Calculated properties

Formula & Symmetry & Functional & Thermoelectric power of the undoped crystal at 300 K with density-of-states scattering [uV/K] & Thermoelectric power of the undoped crystal at 600 K with density-of-states scattering [uV/K] & Thermoelectric power of the undoped crystal at 900 K with density-of-states scattering [uV/K] \\
\hline
orthorhombic CaAgSb & Pnma & HSE06+SOC & 548 & 283 & 193 \\